Computed values

Calculations on Tl3NbO4 (space group P321) with DFT-r2SCAN yield a magnetization M of 0.00 μB/atom.
With DFT-r2SCAN, we obtain for orthorhombic TaMn2B4 (space group Immm) a magnetization M of 0.66 μB/atom.
With DFT-PBE, we obtain for orthorhombic EuIr3Si2 (space group Imma) a magnetization M of 1.10 μB/atom.
Calculations on CsK2BN2 (space group I4/mmm) with r2SCAN+rVV10 yield a magnetization M of 0.00 μB/atom.
With DFT-PBE, we obtain for hexagonal NaMn6Ge6 (space group P6/mmm) a magnetization M of 0.99 μB/atom.
Calculations on LaB2O4Cl (space group C2) with DFT-PBEsol yield a magnetization M of 0.00 μB/atom.
With DFT-r2SCAN, we obtain for rhombohedral AlZrO2N (space group R3m) a magnetization M of 0.00 μB/atom.
With DFT-r2SCAN, we obtain for Na2BaMgV2O8 (space group P-3) a magnetization M of 0.00 μB/atom.
Calculations on Li2BaBi2 (space group P4/nmm) with r2SCAN+rVV10 yield a magnetization M of 0.00 μB/atom.
With rev-vdW-DF2, we obtain for hexagonal NaSnN (space group P63mc) a magnetization M of 0.00 μB/atom.
With DFT-r2SCAN, we obtain for CaRu3Si2 (space group P6/mmm) a magnetization M of 0.00 μB/atom.
With r2SCAN+rVV10, we obtain for rhombohedral Tl2CuAlCl6 (space group R3) a magnetization M of 0.00 μB/atom.